Calculated properties

PET-OMat-S (machine-learned potential) gives cubic In in Fm3̄m, #225 a unit cell volume (4 atoms) of 110.1 Å³.
PET-OMat-S (machine-learned potential) predicts that monoclinic As₂FeNiZr₄ in Pm, #6 has a unit cell volume of 142.5 Å³ and a number of atoms in the cell of 8.
r²SCAN predicts that cubic As₄Pb₃ in P4̄3m, #215 has a volume of the conventional unit cell of 213.1 Å³ and a number of formula units Z of 1.
r²SCAN gives orthorhombic Al₇Lu₃Pt₄ in Immm, #71 a unit cell volume of 497.8 Å³ and a number of atoms in the cell of 28.